YCuTe2 (space group P6_3mc); r²SCAN+rVV10; total spin moment: 0.00 μB/formula unit
Cu2MnSnS4 (space group Fmm2); HISS; magnetic moment: 0.00 μB/formula unit
scacchite (MnCl2) (space group R-3m); HSE06 (remark: in its own antiferromagnetic order); total spin moment: 0.00 μB/formula unit
VFeCoGa (space group F-43m); LDA (remark: doubtful: the smearing may have much effect on the result; other calculations of this phase find no net moment); magnetic moment per formula unit: 0.57 μB
La5Co2Ag (space group I4/mcm); r2SCAN; net moment: 0.00 μB per formula unit
Ac2AlVO6 (space group C2/m); r²SCAN+U; total spin moment per formula unit: 0.00 μB
ZrCl2 (space group R-3m); HSE06+D3; magnetic moment: 0.00 μB/formula unit
CoPdNi (space group Imm2); PBEsol (remark: another spin order may be lower); magnetic moment: 2.79 μB/formula unit
Li8Th3ZrTe12 (space group P2); r2SCAN; net moment: 0.00 μB per formula unit
HfCu6Si2 (space group P4/mmm); r²SCANh; total spin moment per formula unit: 0.00 μB
Mg3Ag2Ga9 (space group Immm); r2SCAN; net magnetic moment per formula unit: 0.00 μB
C9H9N3O6RbS2V (space group P-1); r²SCAN+rVV10; net moment: 0.00 μB per formula unit
Ir3Co4Rh (space group P4mm); PBEsol (remark: another spin order may be lower); net moment per formula unit: 5.7 μB
Tl2WO4 (space group P-3m1); r²SCAN+rVV10; net moment: 0.00 μB per formula unit
TiAgIn (space group Cmcm); r2SCAN; total magnetic moment: 0.00 μB per formula unit
Pt4Co2Ge3 (space group Amm2); PBE (remark: another spin order may be lower); magnetic moment: 1.60 μB/formula unit
LuGaWO6 (space group P312); r2SCAN; net moment: 0.00 μB/formula unit
Cu2CdGeTe2S2 (space group Pmn2_1); r2SCAN; net moment: 0.00 μB/formula unit
ilmenite-type ZnTiO3 (space group R-3); PBE0; net moment per formula unit: 0.00 μB
Hf3PbN (space group Pm-3m); r2SCAN; net magnetic moment: 0.00 μB per formula unit
TaO (space group Pm-3m); r2SCAN; net moment per formula unit: 0.00 μB
3R-CuGaO2; r2SCAN; total magnetic moment per formula unit: 0.00 μB
FeRhF6 (space group R-3); PBE; total magnetic moment: 0.00 μB/formula unit
Pt2TiS6 (space group P-31m); r²SCAN+rVV10; total spin moment per formula unit: 0.00 μB
half-Heusler LiMgP (space group F-43m); r²SCAN+rVV10; total magnetic moment per formula unit: 0.00 μB
NaCl-type NpTe; r²SCAN-L (remark: other calculations of this phase find no net moment); net moment: 4.42 μB per formula unit
Ta4AuC2 (space group P6_3/mmc); PBEsol; total spin moment per formula unit: 0.00 μB
ScOs2Ga (space group Fm-3m); PBE; magnetic moment: 0.00 μB per formula unit
AlF3 (space group Fd-3m); r2SCAN; total spin moment: 0.00 μB per formula unit
TiBrF3 (space group P4/mmm); r²SCAN+rVV10; total spin moment per formula unit: 0.00 μB
TiCN2 (space group R-3m); r2SCAN; net magnetic moment: 0.00 μB per formula unit
MgHgF4 (space group P21/c); r2SCAN; total magnetic moment: 0.00 μB per formula unit